{"formula": "Au3La3Sb4", "sg": "I-43d", "case": "conduction electrons", "xc": "HSE06 + SOC", "Seebeck coefficient at 300 K (doping 1e+18 per cm³) [μV/K]": -393, "Seebeck coefficient at 300 K (doping 1e+19 per cm³) [μV/K]": -205, "Seebeck coefficient at 300 K (doping 1e+20 per cm³) [μV/K]": -78, "Seebeck coefficient at 300 K (doping 1e+21 per cm³) [μV/K]": -35}
{"formula": "C6H6AgBF4N4", "sg": "Pc", "case": "p-type carriers", "xc": "r²SCAN + SOC", "Seebeck coefficient at 300 K (doping 1e+18 per cm³) [μV/K]": 623, "Seebeck coefficient at 300 K (doping 1e+19 per cm³) [μV/K]": 425, "Seebeck coefficient at 300 K (doping 1e+20 per cm³) [μV/K]": 228, "Seebeck coefficient at 300 K (doping 1e+21 per cm³) [μV/K]": 50}
{"formula": "SrAl2Ge2O8", "sg": "P-3", "case": "electrons", "xc": "HSE06 + SOC", "Seebeck coefficient at 300 K (doping 1e+18 per cm³) [μV/K]": -389, "Seebeck coefficient at 300 K (doping 1e+19 per cm³) [μV/K]": -199, "Seebeck coefficient at 300 K (doping 1e+20 per cm³) [μV/K]": -61}
{"formula": "LaZr2F11", "sg": "Ibam", "case": "electrons", "xc": "r²SCAN + SOC", "Seebeck coefficient at 300 K (doping 1e+18 per cm³) [μV/K]": -691, "Seebeck coefficient at 300 K (doping 1e+19 per cm³) [μV/K]": -493, "Seebeck coefficient at 300 K (doping 1e+20 per cm³) [μV/K]": -295, "Seebeck coefficient at 300 K (doping 1e+21 per cm³) [μV/K]": -107}